DFT results

Crystal, Space group, Method, Mean bond length between the V site and its 6 nearest neighbours [Å]
copper vanadium selenide CuV2Se4, C2/m, r2SCAN, 2.524